DFT results

[r²SCAN] (100)-oriented SrCa2LaIr surface (P4/mmm), SrCa termination above CaLaIr and, on the other side, CaLaIr termination above SrCa: mean E_surf = 0.58 J/m2, mean tensile surface stress τ (in-plane average) = 0.7 N/m
[r²SCAN] (001)-oriented Co4Al3Ge surface (Pmmm), CoGe termination above Co and, on the other side, Co termination above Al: mean E_surf = 1.75 J/m2, mean tensile surface stress τ (in-plane average) = 3.4 N/m
[r²SCAN] (110)-oriented ScIn(PO4)2 surface (I-4m2), 2 O termination above ScP and, on the other side, 2 O termination above InP: mean E_surf = 0.96 J/m2, energy of occupied surface states above the valence band maximum = 0.39 eV, lowest empty surface level below the bottom of the conduction band = 0.77 eV, mean tensile surface stress τ (in-plane average) = 2.7 N/m
[r²SCAN] (0001)-oriented Zr6NiAl2 surface (P-62m), Zr3Ni termination above Zr3Al2 and, on the other side, Zr3Al2 termination above Zr3Ni: mean E_surf = 1.88 J/m2, mean tensile surface stress τ (in-plane average) = 1.8 N/m
[r²SCAN] (001)-oriented orthorhombic tungsten hemicarbide surface, W termination above W and, on the other side, C termination above W: mean E_surf = 3.37 J/m2, mean tensile surface stress τ (in-plane average) = 3.2 N/m
[r²SCAN] (11-20)-oriented SrGa3(BO3)4 surface (R32), O termination above 2 O and Ga and, on the other side, 4 O termination above 2 Ga: mean E_surf = 1.05 J/m2, mean tensile surface stress τ (in-plane average) = 2.5 N/m
[r²SCAN] MoNiP8 (P-31c), (10-10) surface, ending in 2 P over 2 P and 2 Ni and, on the other side, ending in MoP4 over MoP4: mean E_surf = 1.14 J/m2, mean tensile surface stress τ (in-plane average) = 0.9 N/m
[r²SCAN] chalcopyrite CuInS2 (I-42d), (001) surface, ending in half a plane of CuIn over 2 S: mean E_surf = 0.79 J/m2, lowest empty surface level below the bottom of the conduction band = 0.23 eV, mean tensile surface stress τ (in-plane average) = 0.5 N/m
[r²SCAN+rVV10] (0001)-oriented Bi4GeS7 surface (P-3m1), S termination above Bi, S and Ge and, on the other side, S termination above Bi, S and Bi: mean E_surf = 0.14 J/m2, cleavage energy Ecl = 18.0 meV/Å^2, mean tensile surface stress τ (in-plane average) = 0.1 N/m
[r²SCAN] Mg3FeAl9Si5 (P-62m), (10-11) surface, ending in Si over Al and, on the other side, ending in Al over Al and MgSi: mean E_surf = 1.05 J/m2, mean tensile surface stress τ (in-plane average) = 0.8 N/m
[r²SCAN] (0001)-oriented ZrAuZn4 surface (P6/mmm), Au termination above 2 Zn and, on the other side, 2 Zn termination above Zr: mean E_surf = 1.14 J/m2, mean tensile surface stress τ (in-plane average) = -1.2 N/m
[r²SCAN+rVV10] (110)-oriented La2Bi surface (I4/mmm), La termination above LaBi and, on the other side, LaBi termination above La: mean E_surf = 0.93 J/m2, mean tensile surface stress τ (in-plane average) = 0.8 N/m
[r²SCAN] (100)-oriented HoCu4Ag surface (F-43m), 2 Cu termination above Ho and, on the other side, Ag termination above 2 Cu: mean E_surf = 1.54 J/m2, mean tensile surface stress τ (in-plane average) = 0.9 N/m
[r²SCAN] (111)-oriented NaAg2 surface (Fd-3m), Ag termination above Na and, on the other side, Na termination above 3 Ag: mean E_surf = 0.69 J/m2, mean tensile surface stress τ (in-plane average) = 0.7 N/m
[r²SCAN+rVV10] (110)-oriented C14H16N2O8Zn surface (P-1), H termination above 2 H, H (out of 3 H) and C and, on the other side, 2 H (out of 3 H) termination above H: mean E_surf = 0.22 J/m2, mean tensile surface stress τ (in-plane average) = 0.1 N/m
[r²SCAN] (0001)-oriented Au2NbVS4 surface (P-6m2), S termination above V and, on the other side, Au termination above S and Nb: mean E_surf = 0.86 J/m2, mean tensile surface stress τ (in-plane average) = 0.9 N/m
[r²SCAN] (001)-oriented Tb2Rh3Sn5 surface (Cmc2_1), TbRh termination above TbSn and, on the other side, Sn termination above RhSn: mean E_surf = 1.27 J/m2, mean tensile surface stress τ (in-plane average) = 1.2 N/m
[r²SCAN] Nb4NiSi (P4/mcc), (100) surface, ending in Ni over Nb and, on the other side, ending in Nb over Nb and Si: mean E_surf = 2.76 J/m2, mean tensile surface stress τ (in-plane average) = 3.4 N/m
[r²SCAN+U] (001)-oriented BaMoOF4 surface (Pbcm), O termination above F and, on the other side, F termination above BaMoF2: mean E_surf = 0.55 J/m2, mean tensile surface stress τ (in-plane average) = 0.2 N/m
[r²SCAN] MnPt5 (C2/m), (001) surface, ending in 3 Pt over MnPt2 and, on the other side, ending in MnPt2 over 3 Pt: mean E_surf = 1.71 J/m2, mean tensile surface stress τ (in-plane average) = 4.3 N/m
[r²SCAN+rVV10] CuIn2AsSe2 (I-4m2), (101) surface, ending in Se over In and, on the other side, ending in In over As: mean E_surf = 0.67 J/m2, mean tensile surface stress τ (in-plane average) = 0.4 N/m
[r²SCAN] Ca2IrO4 (Cmmm), (010) surface, ending in IrO2 over O and, on the other side, ending in O over 2 Ca: mean E_surf = 1.22 J/m2, mean tensile surface stress τ (in-plane average) = 0.8 N/m
[r²SCAN] (101)-oriented FePd7 surface (I4/mmm), Pd termination above Pd, Pd, Pd, Pd and Fe and, on the other side, Pd termination above Pd and Fe: mean E_surf = 1.91 J/m2, mean tensile surface stress τ (in-plane average) = 1.9 N/m
[r²SCAN] (100)-oriented TaW8Mo3 surface (C2/m), TaMo termination above WMo and, on the other side, WMo termination above 2 W: mean E_surf = 3.76 J/m2, mean tensile surface stress τ (in-plane average) = 4.0 N/m